Simulation summary

DFT (r2SCAN) run on Sr2NiSbN (P4/mmm) finished: Re εr at 633 nm wavelength = 4.2, Im(ε) at 633 nm = 3.7
DFT (r2SCAN) run on Ca2Ir4Ga3Sn (P-4m2, No. 115) finished: Re εr at 633 nm wavelength = -4.0, Im(ε) at 633 nm = 25
DFT (r2SCAN) run on Ni3Zn (Pm-3m) finished: Re εr at 633 nm wavelength = -12, Im(ε) at 633 nm = 20
DFT (r2SCAN) run on Sr2Au4In3Bi (P-4m2, No. 115) finished: Re εr at 633 nm wavelength = -11, Im(ε) at 633 nm = 14